Calculated properties

Q: What does r²SCAN give for Ga3Rh4Fe (P4/mmm)?
A: The computed band-gap energy is 0.00 eV.

Q: What does HSE06 give for AgAl (P-3m1) (2/2 SL)?
A: The computed band-gap energy is 0.00 eV.

Task: estimate the HSE06 result for AuRb5Cl4 (I4/mmm).
Answer: computed band-gap energy 3.36 eV

Q: What does r²SCAN give for ordered BeSn0.5Ge0.5P2 (I-4)?
A: The computed band-gap energy is 1.17 eV.